GdPt2 in Fd-3m by revPBE+D3 -> cell volume V (24 atoms) 437.8 Å³, volume per atom 18.24 Å³
MgGeN2 in P3m1 by PET-OMat-S (machine-learned potential) -> cell volume V 49.34 Å³, number of atoms in the cell 4
CoPd in P3m1 by SevenNet-0 (machine-learned potential) -> cell volume V 108.4 Å³, number of formula units Z 4
Ru4Si3Ge in R3 by MACE-MPA-0 (machine-learned potential) -> cell volume V (hexagonal axes, 24 atoms) 325.3 Å³